Computed values

Task: estimate the r²SCAN+rVV10 result for trigonal MgBr<sub>2</sub> (P-3m1).
Answer: net moment per formula unit 0.00 μB

Task: estimate the DFT-PBEsol result for hexagonal VCu<sub>3</sub> (P6<sub>3</sub>/mmc).
Answer: net moment per formula unit 0.00 μB